compound & space group & theory & result \\
\hline
CsAsTeO6 & P312 & HSE06 & cell volume V 150.4 Å³; number of formula units Z 1 \\
LaPt$_2$Si & R$\bar{3}$m, no. 166 & PW91 & cell volume (hexagonal axes) 248.0 Å³; number of atoms in the cell 12 \\
InGaAsSb & Pmm2 & MACE-MPA-0 (machine-learned potential) & unit-cell volume 119.2 Å³; number of formula units Z 1 \\
Cs$_5$CuNi$_2$Al$_2$O$_{10}$ & P1, no. 1 & HSE06 & conventional cell volume (Z = 1) 424.0 Å³; volume per atom 21.20 Å³ \\
fluorite-type LaH2 & Fm-3m & optB86b-vdW & unit-cell volume 178.4 Å³; number of atoms in the cell 12; volume per atom 14.87 Å³ \\
Mg$_{16}$In$_7$AlP$_8$N$_{32}$ & Cm, no. 8 & r²SCANh & unit cell volume 1494 Å³; number of formula units Z 2; volume per atom 11.67 Å³ \\
Ba$_3$Rh & Cmcm, no. 63 & SevenNet-l3i5 (machine-learned potential) & unit cell volume (16 atoms) 706.1 Å³ \\
HfZr3N4 & Pm-3m & r2SCAN & volume of the conventional unit cell 95.52 Å³; number of formula units Z 1 \\
Al$_3$As$_2$Sb & P3m1, no. 156 & PBEsol & cell volume V 149.9 Å³; number of atoms in the cell 6; volume per atom 24.98 Å³ \\
InBiNi$_2$O$_6$ & R3, no. 146 & CHGNet 0.3.0 (machine-learned potential) & volume of the unit cell (hexagonal axes) 359.8 Å³; number of formula units Z 3 \\
NaAlSiO$_4$ & Cc, no. 9 & r2SCAN & cell volume V (Z = 4) 364.3 Å³ \\
YGaN2 & R-3m & LDA & unit-cell volume (hexagonal axes, 12 atoms) 138.3 Å³; volume per atom 11.52 Å³ \\
ZrSi$_2$O$_6$ & C222, no. 21 & rigid-ion Morse (force field) & unit cell volume (18 atoms) 319.3 Å³ \\
CaCr2S4 & Imma & r2SCAN & conventional cell volume 547.1 Å³; number of atoms in the cell 28 \\
Hf2OsIn & P4/mmm & r2SCAN & unit cell volume (Z = 1) 78.46 Å³; volume per atom 19.61 Å³ \\
hcp Ag & - & EAM (force field) & unit-cell volume 34.43 Å³; number of atoms in the cell 2; volume per atom 17.21 Å³ \\
Mg$_4$SeTe$_3$ & Cm, no. 8 & PBE & unit cell volume 517.7 Å³; number of formula units Z 2 \\
Nb$_3$MoO$_8$ & Cm, no. 8 & r2SCAN & unit-cell volume (Z = 2) 318.7 Å³ \\
KBBr4 & Pmn21 & r²SCAN+rVV10 & volume of the conventional unit cell 364.8 Å³; number of atoms in the cell 12; volume per atom 30.40 Å³ \\
Ti$_4$Mn$_3$Ga & Pmmm, no. 47 & r2SCAN & volume of the unit cell 115.6 Å³; number of formula units Z 1 \\
LaRh & P21/m & HSE06 & cell volume (4 atoms) 94.03 Å³ \\
Sr$_4$Fe$_3$MoO$_{12}$ & Cm, no. 8 & r²SCAN+U & unit cell volume 510.0 Å³; number of atoms in the cell 40 \\
CsNiP$_3$O$_9$ & R3, no. 146 & r²SCAN+U & unit-cell volume (hexagonal axes) 676.2 Å³; number of formula units Z 3 \\
antifluorite Li2S & Fm-3m & r2SCAN & unit-cell volume 183.6 Å³; number of atoms in the cell 12 \\